DFT results

| Compound | Space group | Theory | L* (CIELAB colour) | CIELAB a* (+ red, − green) | CIELAB yellow-blue coordinate b* | C* value in CIELAB color space |
|---|---|---|---|---|---|---|
| MgCoGe2 | Cmcm, orthorhombic | r²SCAN | 77 | 3 | -1 | 3 |
| HfPtZn2 | Cmcm | r²SCAN | 80 | 3 | 7 | 7 |
| Pd5Zn3 | Cmmm, orthorhombic | r²SCAN | 82 | 1 | 5 | 5 |
| Ti2MoSi2 | P4/mbm, tetragonal | r²SCAN | 77 | 0.00 | -2 | 2 |
| SrAu4In | F-43m, cubic | r²SCAN | 83 | 1 | 12 | 12 |
| Ni2CuGa2 | P4/mbm, tetragonal | r²SCAN | 75 | -3 | -2 | 3 |
| ScRhCuAu | Pmmm | r²SCAN | 83 | -1 | 1 | 2 |
| NiBi | Cmcm, orthorhombic | r²SCAN | 81 | 4 | 6 | 7 |
| Sr2NiSn2 | C2/m, monoclinic | r²SCAN | 72 | 3 | 5 | 6 |
| Hf3RhSi3 | Cmcm | r²SCAN | 75 | -1 | 1 | 2 |
| Ag6Zn5Ga | Cmmm, orthorhombic | r²SCAN | 85 | 2 | 1 | 2 |
| SrPd6Bi4 | P-6m2, hexagonal | r²SCAN | 76 | 3 | 6 | 7 |
| PrAuSn | P63mc, hexagonal | r²SCAN | 81 | -2 | 11 | 11 |
| YAu3Si2 | C2/m | r²SCAN | 77 | 1 | 4 | 4 |
| ScGeTe | P4/nmm | r²SCAN | 70 | 0.00 | -4 | 4 |
| YPt4Zn | F-43m, cubic | r²SCAN | 80 | -1 | -4 | 4 |